First-principles data

Q: What does r²SCAN give for NaSb3F10 in P63 (remark: signs depend on the cell's orientation)?
A: The ionic contribution to the Pockels coefficient r33 is -3.41 pm/V, the ionic contribution to the Pockels coefficient r51 is -2.26 pm/V, the ionic contribution to the Pockels coefficient r41 is 1.14 pm/V and the ionic contribution to the Pockels coefficient r13 is 0.15 pm/V.

Task: estimate the r²SCAN result for epsilon-VO(PO4) in Cc (remark: signs depend on the cell's orientation).
Answer: ionic contribution to the Pockels coefficient r33 6.41 pm/V, ionic contribution to the Pockels coefficient r11 3.90 pm/V, ionic contribution to the Pockels coefficient r51 2.24 pm/V, ionic contribution to the Pockels coefficient r42 1.97 pm/V, ionic contribution to the Pockels coefficient r31 -1.60 pm/V and ionic contribution to the Pockels coefficient r62 0.90 pm/V

Q: What does r²SCAN give for HfNb(PO4)3 in R3c (remark: signs depend on the cell's orientation)?
A: The ionic contribution to the Pockels coefficient r33 is 1.72 pm/V, the ionic contribution to the Pockels coefficient r22 is -0.52 pm/V, the ionic contribution to the Pockels coefficient r13 is -0.41 pm/V and the ionic contribution to the Pockels coefficient r51 is 0.35 pm/V.